Calculations on CaNa₂TeBr₂ in Ibam, orthorhombic with r²SCAN yield a ΔH_f of -1.82 eV/atom.
With r2SCAN+D3(BJ)-ATM, we obtain for Cu₃SrSO₃ in Pm, monoclinic (remark: doubtful: the cell and its end members may not have kept one structure) an alloy formation enthalpy from the Cmmm parent compounds SrCu₃O₄ and SrCu₃S₄ of 127.3 meV per atom.
Calculations on the (10-12) surface of MgHfZn4 in P6/mmm (ending in Zn over Zn and MgHf) with r²SCAN yield a direction-averaged surface stress (tensile positive) of 1.1 N/m.
Calculations on YMgNiPd in F-43m with r²SCAN yield a ΔH_f of -0.47 eV/atom.
With r²SCAN, we obtain for Nb₂AuAgSe₄ in P-3m1, trigonal a calculated band gap including spin-orbit coupling of 0.00 eV.
With r²SCAN, we obtain for In₂MgGeO₆ in R3, rhombohedral a ΔH_f of -2.06 eV/atom.
Calculations on OsFeTlO₆ in P312, trigonal with r2SCAN+U yield an asymmetry parameter η of the Tl EFG tensor of 0.00, a main component V_zz of the EFG tensor at Fe of 1.24 ×10²¹ V/m², an asymmetry parameter η of the Fe EFG tensor of 0.00, a main component V_zz of the EFG tensor at O of 5.80 ×10²¹ V/m² and an asymmetry parameter η of the O EFG tensor of 0.65.
Calculations on ZrOHI in R-3m, rhombohedral (at 2 GPa) with PET-OMAD-S+D3(BJ) (machine-learned potential) yield a lowest zone-center optical phonon frequency (negative if imaginary) of 60.46 cm-1.
Calculations on GaCs₄Cl₅ in I4, tetragonal with r2SCAN+rVV10 yield a basal-plane hole effective mass of 34 m_0 and a hole eff. mass (c direction) of 1.1 m_0.
Calculations on PtScGe in P-62m, hexagonal with r²SCAN yield a main component V_zz of the EFG tensor at Sc of -1.84 ×10²¹ V/m², an asymmetry parameter η of the Sc EFG tensor of 0.47, an absolute value of eQV_zz/h at the scandium nucleus of 9.79 MHz, a highest Sc NQR frequency of 2.05 MHz, a main component V_zz of the EFG tensor at Ge of 4.36 ×10²¹ V/m² and an asymmetry parameter η of the Ge EFG tensor of 0.80.
With r²SCAN, we obtain for Pd6GeBi in P4/mmm a calculated E_g of 0.00 eV.
With r2SCAN+rVV10 with HSE06 band edges, we obtain for C incorporated on the N sublattice in lithium borohydride monoammoniate in Pnma, orthorhombic (in equilibrium with the phases into which the crystal would decompose) a defect formation energy ΔH_D,q (q = +1, E_F = E_V) of -1.40 eV, a defect formation energy ΔH_D,q (q = 0, E_F = E_V) of 2.31 eV and a defect formation energy ΔH_D,q (q = -1, E_F = E_V) of 7.49 eV.
With r2SCAN+SOC, we obtain for holes in BaTe in Pm-3m (remark: The undoped crystal's own electrons and holes change the coefficient by 10 μV/K or more up to 10¹⁸ per cm³ at 900 K, and the second set's often at heavier doping and lower temperature too. Those values hang on the gap, and on giving electrons and holes the same relaxation time. r2SCAN usually makes a gap too narrow. HSE06 gives these bands a gap of 1.42 eV) an absolute Seebeck coefficient S(T = 300 K) at doping level N = 1e+18 cm⁻³ of 485 μV/K, an absolute Seebeck coefficient S(T = 300 K) at doping level N = 1e+19 cm⁻³ of 291 μV/K, an absolute Seebeck coefficient S(T = 300 K) at doping level N = 1e+20 cm⁻³ of 130 μV/K and an absolute Seebeck coefficient S(T = 300 K) at doping level N = 1e+21 cm⁻³ of 46 μV/K.
Calculations on coesite (silica) in C2/c, monoclinic with r²SCAN yield a per-axis rms displacement of Si atoms from equilibrium at 298 K of 0.066 Å and a per-axis rms displacement of O atoms from equilibrium at 298 K of 0.093 Å.
With r²SCAN, we obtain for Al₄Zn₃PdLa₂ in P-4m2, tetragonal an imaginary part of the interband dielectric function at 3 eV of 12 and an imaginary part of the interband dielectric function at 5 eV of 8.4.
With r2SCAN+rVV10 with HSE06 band edges, we obtain for Cd vacancy in CdSe in P63mc (site 2b at 1/3 2/3 0.25) (remark: further charges may be stable) a zero-phonon line energy E_ZPL for capture of an electron by the defect with charge -1 of 0.57 eV, a reorganisation energy λ for electron capture by a centre of charge -1 of 0.40 eV, an average phonon energy for electron capture in charge state -1 of 13 meV, a lower-bound estimate of the Huang–Rhys parameter S for electron trapping in charge state -1 of 31.0 and a classical barrier for nonradiative electron capture in the -1 charge state of 0.02 eV.